1. vertical CdPSe3/PtTeSe heterostructure of monolayers: r²SCAN+rVV10 binding energy 13.75 meV/Å², spacing 3.442 Å, interface dipole -0.147 eV
2. vertical PdSe2/MoSSe heterostructure of monolayers: r²SCAN+rVV10 binding energy 16.1 meV/Å², spacing 3.37 Å, interface dipole 0.0322 eV
3. vertical SnS/ZrNCl heterostructure of monolayers: r²SCAN+rVV10 (remark: unreliable, as it has next to no gap) binding energy 13.4 meV/Å², spacing 3.44 Å, interface dipole 0.0959 eV
4. vertical CF/TiNBr heterostructure of monolayers: r²SCAN+rVV10 binding energy 12.0 meV/Å², spacing 3.01 Å, interface dipole -0.0445 eV